First-principles data

Formula & Space group & System & Method & Remark & Result \\
\hline
Sm2Mn12P7 & P-6 & - & r²SCAN & - & bulk elastic modulus 89 GPa \\
cubic AlV4Se8(001) surface & F-43m & t_film = 5.0 Å & HSE06 & doubtful: the cells may be in different spin or electronic states, so their differences needn't come from the stated change & CBM depth below vacuum 4.9 eV \\
BeAs2 & C2/c & - & revTPSS & - & electron effective mass 0.16 m0 \\
tetragonal AuTa & P4/mmm & in the TaPt lattice & HISS & - & min. optical phonon freq. at Γ (imag. as negative) 131.7 cm^-1 \\
orthorhombic ZnPd2Ba & Pmmn & - & r²SCAN & - & ΔH_f -0.6 eV atom⁻¹ \\
monoclinic iron(II) diphosphate (Fe2P2O7) & C2/m & - & r²SCAN+U & - & E_hull 8 meV per atom; ρ_calc 3.88 g/cm³ \\
orthorhombic ScGe(001)/cubic AlSb(110), fit 2 & - & - & r²SCAN+rVV10 & this method failed a lab check: work of separation & work of separation 1.13 J/m² \\
cubic FeBaO3 & Pm-3m & Al_Fe defect, sublattice concentration 1/7 & HSE06 & - & density of electronic states g(E) within roughly 0.4 eV on either side of the Fermi level 0.156 states/eV per atom; spin polarisation near the Fermi level 8.49 %; net μ_spin per cell 23 μ_B; max. atomic spin moment m_s 3.458 μ_B \\
hexagonal TaYN2 & P6_3/mmc & - & PET-OMat-S (machine-learned potential) & - & min. optical phonon freq. at Γ (imag. as negative) 94.62 cm^-1 \\
orthorhombic AlAgMg & Imma & - & r²SCAN & - & bare intraband plasma frequency ħω_p 5.46 eV; minimum unscreened ħω_p over polarizations 5.34 eV; lowest volume plasmon energy E_p 11.76 eV; plasmonic FOM (−Re ε/Im ε) at 633 nm 0.61; solar absorptance α_s (opaque) 28 %; luminous transmittance of a 10 nm thick film 14 % \\
triclinic TiGeSe4O12 & P-1 & - & HSE06 & - & calculated band-gap energy 4.4 eV \\
β-zirconium nitride bromide & - & - & r²SCAN+rVV10 & - & specific isochoric heat capacity c_v at T = 298 K 0.331 J g⁻¹ K⁻¹ \\
orthorhombic Mn2BaNP & Cmcm & - & vdW-DF-cx & not the ground state & magnetic moment 0.5 μB per atom \\
Pb2Ti3O8 & C2/m & +1.5% biaxial strain in the (010) plane & r²SCAN & - & min. optical phonon freq. at Γ (imag. as negative) 68.79 cm^-1; ⟨ε_∞⟩ 5.457; zero-frequency electronic refractive index (directional average) 2.336 \\
tetragonal Mg2YCa & P4/mmm & - & r²SCAN & - & ΔH_f -0.1 eV atom⁻¹ \\
monoclinic VPdSe4 & Cm & - & r²SCAN+rVV10 & - & vanadium electric field gradient (V_zz) 2.83 ×10²¹ V/m²; EFG asymmetry parameter η at the V site 0.37; V quadrupolar coupling constant C_Q (absolute value) 3.56 MHz; highest nuclear quadrupole resonance frequency of vanadium 0.753 MHz \\
monoclinic TcCaCl6 & C2/m & - & r²SCAN+rVV10 & - & calculated min. direct gap 2.00 eV \\
rhombohedral Hf3S & R-3c & - & rev-vdW-DF2 & - & ΔH_f -0.7 eV atom⁻¹ \\
Ba3Cu9Zn2 & Immm & - & r²SCAN & - & zinc electric field gradient (V_zz) 7.49 ×10²¹ V/m²; EFG asymmetry parameter η at the Zn site 0.15; Zn quadrupolar coupling constant C_Q (absolute value) 22.1 MHz; highest nuclear quadrupole resonance frequency of zinc 6.60 MHz \\
Cu2Cd0.5Zn0.5GeSe4 & I-42m & random alloy & r²SCAN & - & energy of mixing 1.6 meV per atom; enthalpic interaction parameter 0.051 eV per shared site; ρ_calc 5.60 g/cm³; excess volume relative to Vegard's law 0.0 % \\
orthorhombic SnZrAgS4 & Imma & - & r²SCAN & - & density of states at the Fermi level 0.31 per eV per atom \\
orthorhombic Hg2AsCl & Pmma & - & r²SCAN+rVV10 & - & E_hull 30 meV per atom; cohesive energy 1.82 eV atom⁻¹; ρ_calc 7.66 g/cm³; formation enthalpy with spin-orbit coupling -0.366 eV atom⁻¹ \\
orthorhombic TlRbF2 & Amm2 & - & optB88-vdW & doubtful: it relaxed to a cell whose proportions differ from the given one's by over 8% & ΔH_f -2.4 eV atom⁻¹ \\
orthorhombic Na3GdC3O9 & Ama2 & temp. 300 K & r²SCAN & - & isochoric volumetric heat capacity 2.28 MJ/(m³ K) \\